First-principles data

CrVMo2O6 (R-3) by r2SCAN+U → unit cell volume (hexagonal axes) 655.2 Å³, number of atoms in the cell 60
bismuth oxytelluride (Bi₂O₂Te) (I4/mmm) by MACE-MPA-0 (machine-learned potential) → unit cell volume 205.8 Å³, number of formula units Z 2
Ta₂W₂Mo (I4mm) by SevenNet-l3i5 (machine-learned potential) → unit cell volume 167.6 Å³, number of formula units Z 2
AlB3O3N(BO3) (P-6) by r2SCAN meta-GGA → unit cell volume 121.9 Å³, number of formula units Z 1, volume per atom 10.16 Å³